Calculated properties

DFT-r2SCAN run on Ga4TeSe3 (Cm) finished: bulk modulus B = 20 GPa